Crystal; Symmetry; System; Functional; Remark; Result; measured
ScRhPtSn; F-43m; -; r²SCAN; -; "energy above the convex hull 83 meV atom⁻¹; cohesive energy of the solid 5.50 eV atom⁻¹; N(EF) 0.56 per eV per atom; γ_band 5.28 mJ/(mol K²); density 11.24 g/cm3; spin-orbit-corrected formation energy per atom -0.882 eV atom⁻¹"; -
ZrCo3Al2 intermetallic; P4/mmm, #123; -; PBEsol+DMFT; -; linear specific heat coefficient γ 11.334 mJ/(mol K²); -
Y2Rh5P2; P4/mmm; -; PBEsol+DMFT; -; linear specific heat coefficient γ 9.000 mJ/(mol K²); -
Cd2OS; P3m1; -; r²SCAN; -; "energy above the convex hull 139 meV atom⁻¹; cohesive energy of the solid 2.88 eV atom⁻¹; N(EF) 0.01 per eV per atom; γ_band 0.08 mJ/(mol K²); density 5.53 g/cm3"; -
B1 manganese monoxide (MnO); -; -; harmonic phonons (r²SCAN+U, with PBEsol+U's Born charges); -; "r2SCAN+U top-to-bottom frequency ratio of the first phonon gap (1 if gapless) 1; phonon zero-point energy EZP from r2SCAN with a Hubbard U correction 49.6 meV atom⁻¹; vibrational entropy at 298 K (r2SCAN+U) 46.0 J/(mol K); phonon heat capacity at 298 K in the harmonic approximation (r2SCAN+U) 42.8 J/(mol K)"; standard entropy 14.3 cal/(mol K) (298 K, nonstoichiometric compound), heat capacity 45 J/(mol K) (298 K)
La2YMgCo intermetallic; P4/mmm, #123; -; r²SCAN; -; "energy above the convex hull 81 meV atom⁻¹; cohesive energy of the solid 3.71 eV atom⁻¹; N(EF) 1.40 per eV per atom; γ_band 16.45 mJ/(mol K²); density 4.95 g/cm3"; -
Ba5ZnI4; I4/m; -; r²SCAN+rVV10; -; "energy above the convex hull 0.0 meV atom⁻¹; cohesive energy of the solid 3.17 eV atom⁻¹; N(EF) 0.61 per eV per atom; γ_band 14.4 mJ/(mol K²); density 4.98 g/cm3; spin-orbit-corrected formation energy per atom -1.302 eV atom⁻¹"; -
a-(Al2O3)0.505(Lu2O3)0.297(TiO2)0.198; -; -; r²SCAN+rVV10; a learned potential made the glass; "S_vib(300 K) 2.07 k_B per atom; zero-point energy (ZPE) 78.4 meV atom⁻¹"; -
Nb2WMo6 intermetallic; C2/m, #12; -; r²SCAN; -; "energy above the convex hull 19 meV atom⁻¹; cohesive energy of the solid 6.14 eV atom⁻¹; N(EF) 0.48 per eV per atom; γ_band 10.17 mJ/(mol K²); density 10.82 g/cm3; spin-orbit-corrected formation energy per atom -0.066 eV atom⁻¹"; -
Ca5Pt2Sn; I4/mcm; -; r²SCAN; -; "energy above the convex hull 0.0 meV atom⁻¹; cohesive energy of the solid 4.00 eV atom⁻¹; N(EF) 0.51 per eV per atom; γ_band 9.60 mJ/(mol K²); density 5.33 g/cm3; spin-orbit-corrected formation energy per atom -0.846 eV atom⁻¹"; -
titanium niobium oxide TiNbO4; I-4m2, #119; under uniaxial strain of +2% in the [001] direction, other dimensions fixed; PBEsol+DMFT; -; linear specific heat coefficient γ 111.90 mJ/(mol K²); -
gadolinium tungsten oxide Gd2WO6; P2/c, #13; -; r²SCAN; -; "50 K vibrational entropy 14.4 J/(mol K); 100 K vibrational entropy 50.4 J/(mol K); 200 K vibrational entropy 124.2 J/(mol K); 298 K vibrational entropy 187.2 J/(mol K); 600 K vibrational entropy 322.2 J/(mol K); 1000 K vibrational entropy 432.0 J/(mol K)"; -
Ta2Ru intermetallic; I4/mmm, #139; (001) face, 9.7-Å-thick slab; PBEsol+DMFT; -; linear specific heat coefficient γ 8.826 mJ/(mol K²); -
Zr5GaBi intermetallic; Pm, #6; -; PET-OMat, harmonic, at constant volume, on a structure that the potential relaxed and DFT didn't; -; harmonic heat capacity at 298 K by a learned potential 167.3 J/(mol K); -
TiNbWAg intermetallic; Pmmm, #47; -; PBEsol+DMFT; -; linear specific heat coefficient γ 9.272 mJ/(mol K²); -
Rb2Au3 intermetallic; Immm, #71; -; r²SCAN; -; "energy above the convex hull 0.0 meV atom⁻¹; cohesive energy of the solid 2.69 eV atom⁻¹; N(EF) 0.19 per eV per atom; γ_band 2.30 mJ/(mol K²); density 8.68 g/cm3; spin-orbit-corrected formation energy per atom -0.322 eV atom⁻¹"; -